Simulation summary

compound	space group	functional	strongest IR peak position [1/cm]	integrated intensity of the strongest infrared absorption band [km/mol]	total infrared absorption intensity [km/mol]	ωLO,max [1/cm]
ScTaNbO6	P42nm	r2SCAN and HSE06	176	3682	15078	825
orthorhombic CdPt3O6	Cmmm	DFT-r2SCAN	612	1513	3725	695
monoclinic In3AsS3	Cm	r2SCAN+rVV10 and r2SCAN	287	350	2099	367
Ba2LaGaSe5	P-1	r2SCAN+rVV10 and r2SCAN	138	368	1834	280
triclinic barium pyroborate (Ba2B2O5)	P-1	DFT-r2SCAN	1346	2713	6940	1470
monoclinic CaNi3(P2O7)2	P21/c	r2SCAN+U and HSE06	999	1950	14800	1240
tetragonal NiMnTeO6	P42nm	r2SCAN+U and HSE06	494	2602	8671	774
Tb2S3	Pnma	DFT-r2SCAN	207	633	2524	347
orthorhombic cesium lead tribromide	-	r2SCAN+rVV10 and r2SCAN	61	173	467	155
cubic SrCu3Sn4O12	Im-3	r2SCAN and HSE06	487	4743	13336	712
rhombohedral BaSr(SeO3)2	R-3	DFT-r2SCAN	706	3003	4715	809
MnH2CPO6	C2/m	r2SCAN+U and HSE06	3125	5052	12199	3262
In3CrF6	R-3	r2SCAN+U and HSE06	459	1265	3986	523
monoclinic CaAgScS3	P21/m	DFT-r2SCAN	222	698	3186	349
MgZn3W4O16	P2	DFT-r2SCAN	553	5272	23432	912
AgCd2AlTe4	I-42m	r2SCAN+rVV10 and r2SCAN	304	537	1311	316